indium monotelluride (InTe) (space group P-6m2, No. 187) was studied in PBE+D3(BJ), where its cell volume V equals 278.2 Å³, its number of formula units Z equals 4 and its volume per atom equals 34.78 Å³.
CdZn5O6 (space group P3m1, No. 156) was studied in DFT (r2SCAN), where its unit cell volume (12 atoms) equals 149.6 Å³ and its volume per atom equals 12.47 Å³.
Within MACE-MPA-0 (machine-learned potential), AgCu4In3 (space group P3m1) is found to have a unit-cell volume (Z = 1) of 143.7 Å³.
Ra2PaP3 (space group C2/m, No. 12) was studied in r2SCAN+rVV10, where its cell volume (Z = 4) equals 753.1 Å³.
Within DFT (r2SCAN), D022 tantalum trialuminide is found to have a conventional cell volume of 125.1 Å³, a number of formula units Z of 2 and a volume per atom of 15.64 Å³.
Within DFT (r2SCAN), CPb3 (space group P3m1, No. 156) is found to have a unit-cell volume of 323.5 Å³ and a number of formula units Z of 3.
Be7Nb2MoN10 (space group Cm, No. 8) was studied in DFT (r2SCAN), where its volume of the conventional unit cell (40 atoms) equals 370.0 Å³.
Cu2InBTeSe3 (space group P1, No. 1) was studied in PET-MAD-S 1.6 (machine-learned potential), where its unit cell volume (8 atoms) equals 174.5 Å³.
Within DFT (r2SCAN), CsGeSbBr6 (space group P312, No. 149) is found to have a conventional cell volume of 372.8 Å³ and a number of atoms in the cell of 9.
Eu2Co3Ni9As7 (space group P-6, No. 174) was studied in PBE+U, where its unit cell volume equals 296.5 Å³, its number of formula units Z equals 1 and its volume per atom equals 14.12 Å³.
Within SevenNet-0 (machine-learned potential), Li3SbS3Te (space group R3m, No. 160) is found to have a unit cell volume (hexagonal axes) of 792.2 Å³, a number of formula units Z of 3 and a volume per atom of 33.01 Å³.
GeSi7C8 (space group R3m, No. 160) was studied in DFT (r2SCAN), where its unit cell volume (hexagonal axes) equals 505.2 Å³, its number of formula units Z equals 3 and its volume per atom equals 10.53 Å³.